With r2SCAN meta-GGA, we obtain for Sc3GaO in C2/m, #12 a convex hull distance ΔE_hull of 85 meV per atom, an atomization energy per atom of 5.11 eV per atom, a DOS at EF of 0.50 per eV per atom, a band value of the electronic specific heat coefficient of 5.85 mJ/(mol K²) and a mass density of 4.08 g/cm³. With r2SCAN meta-GGA, we obtain for La3AgSnS7 in P63, #173 a constant-volume heat capacity at 50 K of 90 J/(mol K), a constant-volume heat capacity at 100 K of 182 J/(mol K), a constant-volume heat capacity at 200 K of 256 J/(mol K), a constant-volume heat capacity at 298 K of 278 J/(mol K), a constant-volume heat capacity at 600 K of 294 J/(mol K) and a constant-volume heat capacity at 1000 K of 298 J/(mol K).